compound	symmetry	functional	result
ordered Hf0.5Ti0.5N	P-6m2	PET-OMAD-S (machine-learned potential)	volume of the conventional unit cell (4 atoms) 41.37 Å³; volume per atom 10.34 Å³
V2CrIr4Zn	P4/mmm	r²SCAN	volume of the conventional unit cell 109.4 Å³; number of formula units Z 1
Mg4CuTl	I422	r2SCAN+rVV10	volume of the conventional unit cell (Z = 2) 248.7 Å³; volume per atom 20.72 Å³
discandium carbide	P-3m1	PBEsol	volume of the conventional unit cell (Z = 1) 52.62 Å³